{"formula": "Ga₂SSe₂", "sg": "Cc, no. 9", "xc": "DFT-PBEsol", "volume per atom [Å3/atom]": 23.6}
{"formula": "K₂NaNpBr₈", "sg": "P2/m, no. 10", "xc": "DFT-HSE06", "computed band gap [eV]": 2.07}
{"formula": "Zr₂TcPd", "sg": "Fm3̄m, no. 225", "xc": "DFT-r2SCAN", "reflectance dip wavelength [nm]": 420, "reflectance at the dip minimum [%]": 46}
{"formula": "copper(II) selenate", "sg": "P2₁/m, no. 11", "xc": "DFT-r2SCAN", "Néel temperature T_N [K]": 55, "mean-field estimate of the ordering temperature [K]": 72, "Curie–Weiss temperature [K]": -44, "magnon bandwidth [meV]": 45, "fastest spin-wave speed [km s⁻¹]": 17, "minimum spin-wave velocity [km s⁻¹]": 8.8, "observed": "CuSeO4 (Pnma): Néel temperature 34 K"}
{"formula": "Ag₅Al", "sg": "P6̄2m, no. 189", "xc": "DFT-r2SCAN", "avg. Bader charge (Ag) [e]": -0.20, "avg. Bader charge (Al) [e]": 1.01}
{"formula": "Pb₃GeSe₄", "sg": "R3̄m, no. 166", "xc": "mBEEF", "remark": "doubtful", "harmonic average of the effective mass of holes over crystal directions [m0]": 0.117}
{"formula": "KNiAsO₄", "sg": "R3̄, no. 148", "xc": "r2SCAN+U", "pressure derivative of the band gap [meV/GPa]": 31.5, "computed bandgap volume deformation potential α_V [eV]": -2.17, "computed slope of the minimum direct gap vs. ln(V/V_0) [eV]": -2.15, "log-log slope of magnetic moment versus volume": 0.00, "B [GPa]": 68.8}
{"formula": "Mo₅Ni₂", "sg": "C2/m, no. 12", "case": "P = 3 GPa", "xc": "DFT-r2SCAN", "volume per atom [Å3/atom]": 14.1}
{"formula": "Ti₄W₄C₅", "sg": "R3m, no. 160", "case": "substitutional P on the C site (PC) (site 2 of 3), site fraction 1/10", "xc": "DFT-r2SCAN", "cell parameter a [Å]": 6.140, "length of lattice vector c [Å]": 14.78, "average distance from the dopant site to its 6 nearest neighbors [Å]": 2.280, "change in cell volume per atom [%]": 3.960}
{"formula": "TiS", "sg": "P-6m2", "case": "neutral S vacancy, S-rich", "xc": "DFT-r2SCAN", "E_form [eV]": 4.75}
{"formula": "Ca₂MnPd₅Cu₂", "sg": "P4/mbm, no. 127", "xc": "DFT-r2SCAN", "avg. Bader charge (Ca) [e]": 1.38, "avg. Bader charge (Mn) [e]": 0.81, "avg. Bader charge (Pd) [e]": -0.68, "avg. Bader charge (Cu) [e]": -0.08}
{"formula": "TbPO4", "sg": "I41/amd", "case": "interstitial O, in the growth that favours it most", "xc": "r2SCAN with HSE06 band edges", "formation energy at the VBM for charge state +1 [eV]": 2.41, "formation energy at the VBM for charge state 0 [eV]": 3.48, "formation energy at the VBM for charge state -1 [eV]": 7.24, "formation energy at the VBM for charge state -2 [eV]": 11.12}